First-principles data

calcium silver ruthenium oxide Ca2AgRuO6 (R3); DFT (r2SCAN); heat capacity at 50 K and constant volume 32 J/(mol K); heat capacity at 100 K and constant volume 87 J/(mol K); heat capacity at 200 K and constant volume 166 J/(mol K); heat capacity at 298 K and constant volume 202 J/(mol K); heat capacity at 600 K and constant volume 236 J/(mol K); heat capacity at 1000 K and constant volume 244 J/(mol K)
Li2GeO3 (Cmc21); DFT (r2SCAN); heat capacity at 50 K and constant volume 9.6 J/(mol K); heat capacity at 100 K and constant volume 33.6 J/(mol K); heat capacity at 200 K and constant volume 78.6 J/(mol K); heat capacity at 298 K and constant volume 105.6 J/(mol K); heat capacity at 600 K and constant volume 135.6 J/(mol K); heat capacity at 1000 K and constant volume 144.0 J/(mol K)
copper aluminum chromium sulfide CuAl2Cr3S8 (R3m); DFT (r2SCAN); heat capacity at 50 K and constant volume 41 J/(mol K); heat capacity at 100 K and constant volume 136 J/(mol K); heat capacity at 200 K and constant volume 258 J/(mol K); heat capacity at 298 K and constant volume 302 J/(mol K); heat capacity at 600 K and constant volume 336 J/(mol K); heat capacity at 1000 K and constant volume 344 J/(mol K)
K2S2O5 (P21/m); DFT (r2SCAN); heat capacity at 50 K and constant volume 59.4 J/(mol K); heat capacity at 100 K and constant volume 105.3 J/(mol K); heat capacity at 200 K and constant volume 144.9 J/(mol K); heat capacity at 298 K and constant volume 166.5 J/(mol K); heat capacity at 600 K and constant volume 200.7 J/(mol K); heat capacity at 1000 K and constant volume 214.2 J/(mol K)
gallium chromium fluoride GaCrF6 (R-3); r2SCAN+U; heat capacity at 50 K and constant volume 19.2 J/(mol K); heat capacity at 100 K and constant volume 65.6 J/(mol K); heat capacity at 200 K and constant volume 128.8 J/(mol K); heat capacity at 298 K and constant volume 159.2 J/(mol K); heat capacity at 600 K and constant volume 187.2 J/(mol K); heat capacity at 1000 K and constant volume 195.2 J/(mol K)
EuMoO4F (P21/c); DFT (r2SCAN); heat capacity at 50 K and constant volume 28.7 J/(mol K); heat capacity at 100 K and constant volume 68.6 J/(mol K); heat capacity at 200 K and constant volume 113.4 J/(mol K); heat capacity at 298 K and constant volume 135.1 J/(mol K); heat capacity at 600 K and constant volume 161.0 J/(mol K); heat capacity at 1000 K and constant volume 169.4 J/(mol K)
strontium copper sulfide Sr2Cu2S3 (C2/m); DFT (r2SCAN); heat capacity at 50 K and constant volume 56.7 J/(mol K); heat capacity at 100 K and constant volume 112.0 J/(mol K); heat capacity at 200 K and constant volume 152.6 J/(mol K); heat capacity at 298 K and constant volume 163.8 J/(mol K); heat capacity at 600 K and constant volume 171.5 J/(mol K); heat capacity at 1000 K and constant volume 173.6 J/(mol K)
LaMo3(BO3)4 (R32); r2SCAN+U; heat capacity at 50 K and constant volume 46 J/(mol K); heat capacity at 100 K and constant volume 130 J/(mol K); heat capacity at 200 K and constant volume 246 J/(mol K); heat capacity at 298 K and constant volume 318 J/(mol K); heat capacity at 600 K and constant volume 422 J/(mol K); heat capacity at 1000 K and constant volume 466 J/(mol K)
RbBS3 (P21/c); DFT (r2SCAN); heat capacity at 50 K and constant volume 35.0 J/(mol K); heat capacity at 100 K and constant volume 58.0 J/(mol K); heat capacity at 200 K and constant volume 86.0 J/(mol K); heat capacity at 298 K and constant volume 101.0 J/(mol K); heat capacity at 600 K and constant volume 117.0 J/(mol K); heat capacity at 1000 K and constant volume 122.0 J/(mol K)
Sc5Sb4S (I4/mmm); DFT (r2SCAN); heat capacity at 50 K and constant volume 79 J/(mol K); heat capacity at 100 K and constant volume 164 J/(mol K); heat capacity at 200 K and constant volume 221 J/(mol K); heat capacity at 298 K and constant volume 236 J/(mol K); heat capacity at 600 K and constant volume 246 J/(mol K); heat capacity at 1000 K and constant volume 248 J/(mol K)
sodium lithium telluride NaLiTe (Pnma); r2SCAN+rVV10; heat capacity at 50 K and constant volume 25.5 J/(mol K); heat capacity at 100 K and constant volume 47.1 J/(mol K); heat capacity at 200 K and constant volume 64.5 J/(mol K); heat capacity at 298 K and constant volume 69.6 J/(mol K); heat capacity at 600 K and constant volume 73.5 J/(mol K); heat capacity at 1000 K and constant volume 74.4 J/(mol K)
MgSiAsP (I212121); DFT (r2SCAN); heat capacity at 50 K and constant volume 17.2 J/(mol K); heat capacity at 100 K and constant volume 42.0 J/(mol K); heat capacity at 200 K and constant volume 73.2 J/(mol K); heat capacity at 298 K and constant volume 85.6 J/(mol K); heat capacity at 600 K and constant volume 96.0 J/(mol K); heat capacity at 1000 K and constant volume 98.4 J/(mol K)
Mg2ZnN2 (C2/m); DFT (r2SCAN); heat capacity at 50 K and constant volume 12.5 J/(mol K); heat capacity at 100 K and constant volume 37.0 J/(mol K); heat capacity at 200 K and constant volume 74.5 J/(mol K); heat capacity at 298 K and constant volume 95.0 J/(mol K); heat capacity at 600 K and constant volume 115.5 J/(mol K); heat capacity at 1000 K and constant volume 121.5 J/(mol K)
lanthanum zirconium selenide La2ZrSe5 (Pnma); r2SCAN+rVV10; heat capacity at 50 K and constant volume 74.4 J/(mol K); heat capacity at 100 K and constant volume 144.8 J/(mol K); heat capacity at 200 K and constant volume 183.2 J/(mol K); heat capacity at 298 K and constant volume 192.0 J/(mol K); heat capacity at 600 K and constant volume 197.6 J/(mol K); heat capacity at 1000 K and constant volume 199.2 J/(mol K)
copper silicide Cu3Si (Pmmn); DFT (r2SCAN); heat capacity at 50 K and constant volume 22.4 J/(mol K); heat capacity at 100 K and constant volume 58.0 J/(mol K); heat capacity at 200 K and constant volume 85.2 J/(mol K); heat capacity at 298 K and constant volume 92.8 J/(mol K); heat capacity at 600 K and constant volume 98.0 J/(mol K); heat capacity at 1000 K and constant volume 99.2 J/(mol K)
La6MoO12 (R-3); DFT (r2SCAN); heat capacity at 50 K and constant volume 80 J/(mol K); heat capacity at 100 K and constant volume 192 J/(mol K); heat capacity at 200 K and constant volume 332 J/(mol K); heat capacity at 298 K and constant volume 395 J/(mol K); heat capacity at 600 K and constant volume 450 J/(mol K); heat capacity at 1000 K and constant volume 466 J/(mol K)
CrCoPt2 intermetallic (P4/mmm); DFT (r2SCAN); heat capacity at 50 K and constant volume 27.6 J/(mol K); heat capacity at 100 K and constant volume 64.4 J/(mol K); heat capacity at 200 K and constant volume 88.4 J/(mol K); heat capacity at 298 K and constant volume 94.4 J/(mol K); heat capacity at 600 K and constant volume 98.4 J/(mol K); heat capacity at 1000 K and constant volume 99.2 J/(mol K)
ErCu2Ge2 (I4/mmm); DFT (r2SCAN); heat capacity at 50 K and constant volume 43.0 J/(mol K); heat capacity at 100 K and constant volume 84.5 J/(mol K); heat capacity at 200 K and constant volume 111.5 J/(mol K); heat capacity at 298 K and constant volume 118.5 J/(mol K); heat capacity at 600 K and constant volume 123.0 J/(mol K); heat capacity at 1000 K and constant volume 124.0 J/(mol K)
potassium terbium sulfide KTbS2 (R-3m); r2SCAN+rVV10; heat capacity at 50 K and constant volume 27.2 J/(mol K); heat capacity at 100 K and constant volume 61.6 J/(mol K); heat capacity at 200 K and constant volume 86.8 J/(mol K); heat capacity at 298 K and constant volume 93.6 J/(mol K); heat capacity at 600 K and constant volume 98.0 J/(mol K); heat capacity at 1000 K and constant volume 99.2 J/(mol K)
MnAl2O4 spinel (Fd-3m); r2SCAN+U; heat capacity at 50 K and constant volume 7.0 J/(mol K); heat capacity at 100 K and constant volume 30.8 J/(mol K); heat capacity at 200 K and constant volume 85.4 J/(mol K); heat capacity at 298 K and constant volume 120.4 J/(mol K); heat capacity at 600 K and constant volume 157.5 J/(mol K); heat capacity at 1000 K and constant volume 168.0 J/(mol K); vs measured: heat capacity = 30.2 cal/(mol K) (spinel, 298 K)
monoclinic SmNbO4; DFT (r2SCAN); heat capacity at 50 K and constant volume 18.6 J/(mol K); heat capacity at 100 K and constant volume 50.4 J/(mol K); heat capacity at 200 K and constant volume 91.8 J/(mol K); heat capacity at 298 K and constant volume 114.6 J/(mol K); heat capacity at 600 K and constant volume 138.6 J/(mol K); heat capacity at 1000 K and constant volume 145.2 J/(mol K)
magnesium cobalt tin oxide MgCoSnO4 (Imma); r2SCAN+U; heat capacity at 50 K and constant volume 13.3 J/(mol K); heat capacity at 100 K and constant volume 45.5 J/(mol K); heat capacity at 200 K and constant volume 102.9 J/(mol K); heat capacity at 298 K and constant volume 133.0 J/(mol K); heat capacity at 600 K and constant volume 162.4 J/(mol K); heat capacity at 1000 K and constant volume 170.1 J/(mol K)
rubidium cadmium gold sulfide RbCdAuS2 (Pcca); r2SCAN+rVV10; heat capacity at 50 K and constant volume 61.0 J/(mol K); heat capacity at 100 K and constant volume 88.5 J/(mol K); heat capacity at 200 K and constant volume 111.0 J/(mol K); heat capacity at 298 K and constant volume 118.0 J/(mol K); heat capacity at 600 K and constant volume 123.0 J/(mol K); heat capacity at 1000 K and constant volume 124.0 J/(mol K)
barium magnesium hydride Ba6Mg7H26 (Immm); DFT (r2SCAN); heat capacity at 50 K and constant volume 117 J/(mol K); heat capacity at 100 K and constant volume 222 J/(mol K); heat capacity at 200 K and constant volume 363 J/(mol K); heat capacity at 298 K and constant volume 499 J/(mol K); heat capacity at 600 K and constant volume 768 J/(mol K); heat capacity at 1000 K and constant volume 885 J/(mol K)
Sr5Si2N6 (C2/c); DFT (r2SCAN); heat capacity at 50 K and constant volume 57 J/(mol K); heat capacity at 100 K and constant volume 125 J/(mol K); heat capacity at 200 K and constant volume 205 J/(mol K); heat capacity at 298 K and constant volume 250 J/(mol K); heat capacity at 600 K and constant volume 300 J/(mol K); heat capacity at 1000 K and constant volume 315 J/(mol K)
Cu2HgSiTe3S (Cm); r2SCAN+rVV10; heat capacity at 50 K and constant volume 81.6 J/(mol K); heat capacity at 100 K and constant volume 136.0 J/(mol K); heat capacity at 200 K and constant volume 175.2 J/(mol K); heat capacity at 298 K and constant volume 187.2 J/(mol K); heat capacity at 600 K and constant volume 196.0 J/(mol K); heat capacity at 1000 K and constant volume 198.4 J/(mol K)
nickel silicide Ni7Si (Fm-3m); DFT (r2SCAN); heat capacity at 50 K and constant volume 25.6 J/(mol K); heat capacity at 100 K and constant volume 94.4 J/(mol K); heat capacity at 200 K and constant volume 160.8 J/(mol K); heat capacity at 298 K and constant volume 180.8 J/(mol K); heat capacity at 600 K and constant volume 194.4 J/(mol K); heat capacity at 1000 K and constant volume 197.6 J/(mol K)
copper gallium aluminum telluride Cu2GaAlTe4 (I-4); r2SCAN+rVV10; heat capacity at 50 K and constant volume 76.8 J/(mol K); heat capacity at 100 K and constant volume 137.6 J/(mol K); heat capacity at 200 K and constant volume 178.4 J/(mol K); heat capacity at 298 K and constant volume 189.6 J/(mol K); heat capacity at 600 K and constant volume 196.8 J/(mol K); heat capacity at 1000 K and constant volume 198.4 J/(mol K)
barium rhenium hydride BaReH9 (P63/mmc); DFT (r2SCAN); heat capacity at 50 K and constant volume 34 J/(mol K); heat capacity at 100 K and constant volume 55 J/(mol K); heat capacity at 200 K and constant volume 84 J/(mol K); heat capacity at 298 K and constant volume 110 J/(mol K); heat capacity at 600 K and constant volume 177 J/(mol K); heat capacity at 1000 K and constant volume 223 J/(mol K)
barium tantalum oxide BaTaO3 (Pm-3m); DFT (r2SCAN); heat capacity at 50 K and constant volume 20.0 J/(mol K); heat capacity at 100 K and constant volume 47.5 J/(mol K); heat capacity at 200 K and constant volume 83.5 J/(mol K); heat capacity at 298 K and constant volume 101.5 J/(mol K); heat capacity at 600 K and constant volume 118.0 J/(mol K); heat capacity at 1000 K and constant volume 122.0 J/(mol K)
Al (Fm-3m); DFT (r2SCAN); heat capacity at 50 K and constant volume 2.7 J/(mol K); heat capacity at 100 K and constant volume 11.2 J/(mol K); heat capacity at 200 K and constant volume 19.8 J/(mol K); heat capacity at 298 K and constant volume 22.4 J/(mol K); heat capacity at 600 K and constant volume 24.3 J/(mol K); heat capacity at 1000 K and constant volume 24.7 J/(mol K); vs measured: heat capacity = 24.3 J/(mol K) (fcc, 298 K)
sodium cobalt chloride Na2CoCl4 (Pnma); r2SCAN+U; heat capacity at 50 K and constant volume 62.3 J/(mol K); heat capacity at 100 K and constant volume 116.9 J/(mol K); heat capacity at 200 K and constant volume 154.7 J/(mol K); heat capacity at 298 K and constant volume 164.5 J/(mol K); heat capacity at 600 K and constant volume 172.2 J/(mol K); heat capacity at 1000 K and constant volume 173.6 J/(mol K)